Calculated properties

When hexagonal S2V (P63mc, no. 186) is calculated with r²SCAN+rVV10, the V-3d N(EF) per eV per V atom is 0.34 and the S-3p N(EF) per eV per S atom is 0.022.